## chalcopyrite AgGaSe2 (space group I-42d), hydrogen interstitial defect (H_i)
DD-RSH-CAM results
transition level ε(+1/−1) measured from the VBM: 1.66 eV
transition level ε(+1/−1) measured down from the CBM: 0.20 eV

## BaSrSn2Se4 (space group P2/m), selenium vacancy (V_Se), Wyckoff 2n, x = 0.26, y = 0.5, z = 0.26
DD-RSH-CAM results
remark: further charges may be stable; By its imaginary polar vibration the perfect crystal would distort at 0 K, and these numbers are for the undistorted form
transition level ε(+2/0) measured from the VBM: 1.17 eV
transition level ε(+2/0) measured down from the CBM: 0.50 eV